Simulation summary

According to HSE06@PBE, ZnO (F-43m) (+2.4% uniaxial strain along [110], other dimensions held) has a calculated E$_g$ (direct) of 2.378 eV. Measurements on unstrained ZnO (zinc blende, F-43m) find a band gap of 3.27 eV.